r2SCAN meta-GGA gives KAg<sub>3</sub>S<sub>2</sub> (space group Fd-3m) an electron density of states mass of 0.29 m_e, an effective density of conduction states at 300 K of 4e+18 per cm³, a distance to the next conduction band of 0.85 eV, a hole mass of 1.8 m_e, a hole density of states mass of 3.0 m_e and an effective density of valence states at 300 K of 1.3e+20 per cm³.
r²SCAN+rVV10 predicts that Cs<sub>3</sub>LaPu<sub>2</sub>S<sub>6</sub> (space group C2/m) has an electron density of states mass of 7.4 m_e, an effective density of conduction states at 300 K of 5e+20 per cm³, a distance to the next conduction band of its spin of 0.01 eV, a distance to the conduction bottom of the other spin of 0.52 eV, a hole mass of 14 m_e and a hole density of states mass of 5.8 m_e.
r²SCAN+rVV10 gives Rb2TcBr4Cl2 (space group I4/mmm) an electron density of states mass of 3.4 m_e, an effective density of conduction states at 300 K of 1.6e+20 per cm³, a distance to the next conduction band of its spin of 0.03 eV, a hole mass of 1.4 m_e, a hole density of states mass of 3.0 m_e and an effective density of valence states at 300 K of 1.3e+20 per cm³.
r2SCAN meta-GGA predicts that pyrite-type OsS2 (space group Pa-3) has an electron density of states mass of 0.26 m_e, an effective density of conduction states at 300 K of 3.3e+18 per cm³, a distance to the next conduction band of 1.93 eV, a hole mass of 0.94 m_e, a hole density of states mass of 3.1 m_e and an effective density of valence states at 300 K of 1.4e+20 per cm³.
r2SCAN meta-GGA gives Na<sub>3</sub>Li<sub>3</sub>Al<sub>2</sub>F<sub>12</sub> garnet an electron density of states mass of 0.61 m_e, an effective density of conduction states at 300 K of 1.2e+19 per cm³, a distance to the next conduction band of 1.84 eV, a hole mass of 27 m_e, a hole density of states mass of 22 m_e and an effective density of valence states at 300 K of 2.6e+21 per cm³.
r2SCAN meta-GGA predicts that Ag<sub>2</sub>HF<sub>3</sub> (space group P-1) has an electron density of states mass of 0.54 m_e, an effective density of conduction states at 300 K of 1e+19 per cm³, a distance to the next conduction band of 3.20 eV, a hole mass of 6.9 m_e, a hole density of states mass of 9.4 m_e and an effective density of valence states at 300 K of 7.2e+20 per cm³.
r²SCAN+rVV10 predicts that TlNdS<sub>2</sub> (space group R-3m) has an electron density of states mass of 2.9 m_e, an effective density of conduction states at 300 K of 1.2e+20 per cm³, a distance to the next conduction band of 0.36 eV, a hole mass of 0.36 m_e, a hole density of states mass of 0.37 m_e and an effective density of valence states at 300 K of 5.7e+18 per cm³.
r²SCAN+rVV10 gives Tl<sub>2</sub>SnSeS (space group P2<sub>1</sub>/m) an electron density of states mass of 1.0 m_e, an effective density of conduction states at 300 K of 2.5e+19 per cm³, a distance to the next conduction band of 0.00 eV, a hole mass of 0.22 m_e, a hole density of states mass of 0.26 m_e and an effective density of valence states at 300 K of 3.3e+18 per cm³.
r²SCAN+rVV10 predicts that Ag<sub>2</sub>MoO<sub>2</sub>F<sub>4</sub> (space group C2/m) has an electron density of states mass of 7.1 m_e, an effective density of conduction states at 300 K of 4.8e+20 per cm³, a distance to the next conduction band of 1.30 eV, a hole mass of 1.5 m_e, a hole density of states mass of 5.1 m_e and an effective density of valence states at 300 K of 2.9e+20 per cm³.
r²SCAN+U predicts that ZnCoF<sub>5</sub> (space group P-1) has an electron density of states mass of 33 m_e, an effective density of conduction states at 300 K of 4.7e+21 per cm³, a distance to the next conduction band of its spin of 0.12 eV, a hole mass of 2.3 m_e, a hole density of states mass of 3.5 m_e and an effective density of valence states at 300 K of 1.6e+20 per cm³.
r2SCAN meta-GGA gives Sr<sub>2</sub>AlHO<sub>3</sub> (space group I4mm) an electron density of states mass of 6.0 m_e, an effective density of conduction states at 300 K of 3.7e+20 per cm³, a distance to the next conduction band of 1.15 eV, a hole mass of 1.3 m_e, a hole density of states mass of 3.2 m_e and an effective density of valence states at 300 K of 1.4e+20 per cm³.
r²SCAN+U+rVV10 predicts that CsMnFe<sub>2</sub>Br<sub>8</sub> (space group Cm) has an electron density of states mass of 7.5 m_e, an effective density of conduction states at 300 K of 5.2e+20 per cm³, a distance to the next conduction band of its spin of 0.08 eV, a distance to the conduction bottom of the other spin of 2.57 eV, a hole mass of 8.8 m_e and a hole density of states mass of 7.4 m_e.
r²SCAN+U gives Ba2TbWO6 (space group C2/m) an electron density of states mass of 1.7 m_e, an effective density of conduction states at 300 K of 5.7e+19 per cm³, a distance to the next conduction band of its spin of 0.12 eV, a hole mass of 4.2 m_e, a hole density of states mass of 8.7 m_e and an effective density of valence states at 300 K of 6.5e+20 per cm³.
r²SCAN+U predicts that Gd<sub>3</sub>Fe<sub>5</sub>O<sub>12</sub> garnet has an electron density of states mass of 0.64 m_e, an effective density of conduction states at 300 K of 1.3e+19 per cm³, a distance to the next conduction band of its spin of 0.64 eV, a distance to the conduction bottom of the other spin of 0.71 eV, a hole mass of 2.2 m_e and a hole density of states mass of 3.0 m_e.
r²SCAN+rVV10 gives C18H8F16I2N4 (space group P-1) an electron density of states mass of 6.0 m_e, an effective density of conduction states at 300 K of 3.7e+20 per cm³, a distance to the next conduction band of 1.86 eV, a hole density of states mass of 22 m_e, an effective density of valence states at 300 K of 2.6e+21 per cm³ and a distance to the next valence band of 0.39 eV.
r²SCAN+rVV10 predicts that TlPuSe<sub>4</sub> (space group P4/nbm) has an electron density of states mass of 3.3 m_e, an effective density of conduction states at 300 K of 1.5e+20 per cm³, a distance to the next conduction band of its spin of 0.05 eV, a hole mass of 2.1 m_e, a hole density of states mass of 3.4 m_e and an effective density of valence states at 300 K of 1.6e+20 per cm³.
r²SCAN+rVV10 gives TlInGa<sub>2</sub>Br<sub>8</sub> (space group I-4m2) an electron density of states mass of 2.6 m_e, an effective density of conduction states at 300 K of 1.1e+20 per cm³, a distance to the next conduction band of 0.09 eV, a hole mass of 1.3 m_e, a hole density of states mass of 2.7 m_e and an effective density of valence states at 300 K of 1.1e+20 per cm³.
r2SCAN meta-GGA gives hexagonal AlMnCe₃S₇ (space group P6₃) an electron density of states mass of 41 m_e, an effective density of conduction states at 300 K of 6.7e+21 per cm³, a distance to the next conduction band of its spin of 0.00 eV, a hole density of states mass of 33 m_e, an effective density of valence states at 300 K of 4.9e+21 per cm³ and a distance to the next valence band of its spin of 0.00 eV.
r2SCAN meta-GGA predicts that CsIO<sub>3</sub> (caesium iodate) (space group R3m) has an electron density of states mass of 1.2 m_e, an effective density of conduction states at 300 K of 3.2e+19 per cm³, a distance to the next conduction band of 0.00 eV, a hole mass of 1.3 m_e, a hole density of states mass of 1.2 m_e and an effective density of valence states at 300 K of 3.4e+19 per cm³.
r²SCAN+rVV10 gives Na<sub>2</sub>CdSnS<sub>4</sub> (space group I-4) an electron density of states mass of 0.32 m_e, an effective density of conduction states at 300 K of 4.6e+18 per cm³, a distance to the next conduction band of 1.70 eV, a hole mass of 0.99 m_e, a hole density of states mass of 0.98 m_e and an effective density of valence states at 300 K of 2.4e+19 per cm³.
r²SCAN+rVV10 gives Ba2HgO2At2 (space group C2/m) an electron density of states mass of 0.38 m_e, an effective density of conduction states at 300 K of 5.8e+18 per cm³, a distance to the next conduction band of 1.33 eV, a hole mass of 1.0 m_e, a hole density of states mass of 1.9 m_e and an effective density of valence states at 300 K of 6.6e+19 per cm³.
r2SCAN meta-GGA predicts that tetragonal Ga₄MnCdS₈ (space group P4̄) has an electron density of states mass of 0.42 m_e, an effective density of conduction states at 300 K of 6.9e+18 per cm³, a distance to the next conduction band of its spin of 0.32 eV, a hole mass of 6.8 m_e, a hole density of states mass of 8.2 m_e and an effective density of valence states at 300 K of 5.9e+20 per cm³.
r²SCAN+rVV10 predicts that Cs2TlI3 (space group Immm) has an electron density of states mass of 2.5 m_e, an effective density of conduction states at 300 K of 9.9e+19 per cm³, a distance to the next conduction band of 0.04 eV, a hole mass of 1.7 m_e, a hole density of states mass of 6.3 m_e and an effective density of valence states at 300 K of 4e+20 per cm³.
r2SCAN meta-GGA predicts that K<sub>3</sub>SmTb<sub>2</sub>O<sub>6</sub> (space group C2/m) has an electron density of states mass of 1.5 m_e, an effective density of conduction states at 300 K of 4.5e+19 per cm³, a distance to the next conduction band of 0.72 eV, a hole mass of 2.3 m_e, a hole density of states mass of 4.4 m_e and an effective density of valence states at 300 K of 2.3e+20 per cm³.
r²SCAN+rVV10 predicts that HfZr<sub>2</sub>Se<sub>6</sub> (space group P-31m) has an electron density of states mass of 1.7 m_e, an effective density of conduction states at 300 K of 5.8e+19 per cm³, a distance to the next conduction band of 0.33 eV, a hole mass of 0.54 m_e, a hole density of states mass of 2.0 m_e and an effective density of valence states at 300 K of 7e+19 per cm³.
r²SCAN+U predicts that FrCe(SO<sub>4</sub>)<sub>2</sub> (space group P-3) has an electron density of states mass of 21 m_e, an effective density of conduction states at 300 K of 2.4e+21 per cm³, a distance to the next conduction band of its spin of 0.00 eV, a distance to the conduction bottom of the other spin of 0.79 eV, a hole density of states mass of 30 m_e and an effective density of valence states at 300 K of 4e+21 per cm³.
r²SCAN+rVV10 predicts that C<sub>12</sub>H<sub>20</sub>Cl<sub>2</sub>N<sub>2</sub>O<sub>2</sub>Pd (space group P2<sub>1</sub>) has an electron density of states mass of 13 m_e, an effective density of conduction states at 300 K of 1.2e+21 per cm³, a distance to the next conduction band of 0.00 eV, a hole mass of 21 m_e, a hole density of states mass of 15 m_e and an effective density of valence states at 300 K of 1.4e+21 per cm³.
r2SCAN meta-GGA gives CsTlTiF<sub>6</sub> (space group P312) an electron density of states mass of 44 m_e, an effective density of conduction states at 300 K of 7.2e+21 per cm³, a distance to the next conduction band of 0.00 eV, a hole mass of 8.7 m_e, a hole density of states mass of 12 m_e and an effective density of valence states at 300 K of 1e+21 per cm³.
r2SCAN meta-GGA gives CsBe<sub>2</sub>P<sub>3</sub>O<sub>10</sub> (space group C2/c) an electron density of states mass of 0.53 m_e, an effective density of conduction states at 300 K of 9.8e+18 per cm³, a distance to the next conduction band of 1.56 eV, a hole density of states mass of 25 m_e, an effective density of valence states at 300 K of 3.2e+21 per cm³ and a distance to the next valence band of 0.00 eV.
r2SCAN meta-GGA predicts that SrPdF<sub>6</sub> (space group R-3) has an electron density of states mass of 20 m_e, an effective density of conduction states at 300 K of 2.2e+21 per cm³, a distance to the next conduction band of 0.00 eV, a hole mass of 6.4 m_e, a hole density of states mass of 16 m_e and an effective density of valence states at 300 K of 1.6e+21 per cm³.
r²SCAN+U+rVV10 gives PbCuMn<sub>2</sub>Cl<sub>8</sub> (space group Cmmm) an electron density of states mass of 5.4 m_e, an effective density of conduction states at 300 K of 3.1e+20 per cm³, a distance to the next conduction band of its spin of 3.41 eV, a hole mass of 1.3 m_e, a hole density of states mass of 3.8 m_e and an effective density of valence states at 300 K of 1.9e+20 per cm³.
r²SCAN+rVV10 gives NaCe<sub>5</sub>Te<sub>8</sub> (space group I-4) an electron density of states mass of 21 m_e, an effective density of conduction states at 300 K of 2.4e+21 per cm³, a distance to the next conduction band of its spin of 0.00 eV, a distance to the conduction bottom of the other spin of 0.00 eV, a hole density of states mass of 19 m_e and an effective density of valence states at 300 K of 2.1e+21 per cm³.